Simulation summary

Formula, Symmetry, Method, Remark, Result
In₂SbBi, P4mm, LDA, -, unit cell volume (Z = 1) 112.4 Å³
Rb₃TeH, Pm3̄m, PET-OMat-S (machine-learned potential), -, unit cell volume 182.5 Å³; number of formula units Z 1
Ba₂PtBiN, P4/mmm, r²SCAN+rVV10, -, unit cell volume (5 atoms) 139.6 Å³; volume per atom 27.92 Å³
Ag₂SiSSe₂, Cmc2₁, PBEsol, -, unit cell volume (24 atoms) 540.1 Å³
ScV₂Ga₄, I4/mmm, HSE06, -, unit cell volume (Z = 2) 214.2 Å³; volume per atom 15.30 Å³
GeSi₆C, Amm2, PBEsol, -, unit cell volume 282.1 Å³; number of formula units Z 2
GaAl₂BN₄, I4̄, PET-MAD-S 1.6+D3(BJ) (machine-learned potential), -, unit cell volume 148.1 Å³; number of atoms in the cell 16
BaZnGe, P6₃/mmc, PBEsol, -, unit cell volume (6 atoms) 159.9 Å³
Ti4NiGaN2, P-6m2, r2SCAN, -, unit cell volume 98.72 Å³; number of atoms in the cell 8; volume per atom 12.34 Å³
Na₃CuCl₄, I4̄2m, r2SCAN, -, unit cell volume 421.8 Å³; number of atoms in the cell 16; volume per atom 26.36 Å³
PtAl₃, Cmcm, r2SCAN, -, unit cell volume 238.5 Å³; number of atoms in the cell 16
Ga₄SeS₃Te₂, Cm, HSE06, -, unit cell volume (20 atoms) 539.5 Å³; volume per atom 26.98 Å³
KCo2In9, P6/mmm, MACE-MPA-0 (machine-learned potential), -, unit cell volume 295.2 Å³; number of formula units Z 1; volume per atom 24.60 Å³
MgCdSSe, Pmc2₁, r²SCAN+D3(BJ), -, unit cell volume 202.4 Å³; number of formula units Z 2
CH₃NH₃InGe₂Cl₆, P1, r²SCAN+rVV10, -, unit cell volume 320.6 Å³; number of atoms in the cell 17
YLuPAsO8, I-4m2, PBEsol, -, unit cell volume 293.2 Å³; number of formula units Z 2
NbFeAs4, Cm, r2SCAN, -, unit cell volume (12 atoms) 208.3 Å³
Sr₂RuGaO₆, Fm3̄m, SevenNet-0 (machine-learned potential), not the ground state, unit cell volume (40 atoms) 496.5 Å³; volume per atom 12.41 Å³
Zr₂NbSi₂, P4/mbm, r2SCAN, -, unit cell volume 177.5 Å³; number of formula units Z 2
MoSTe, P-6m2, rev-vdW-DF2, -, unit cell volume 127.7 Å³; number of formula units Z 2; volume per atom 21.29 Å³
NbS₂Cl₂, C2/m, r²SCAN+rVV10, -, unit cell volume 433.0 Å³; number of atoms in the cell 20; volume per atom 21.65 Å³
LaAgTe₂, P2₁/c, r²SCAN+rVV10, -, unit cell volume (Z = 4) 475.8 Å³; volume per atom 29.74 Å³
Nb₄W₅, P3̄m1, HSE06, -, unit cell volume (9 atoms) 149.0 Å³
NaTaB₂O₆, Pmn2₁, HSE06, -, unit cell volume 273.2 Å³; number of formula units Z 2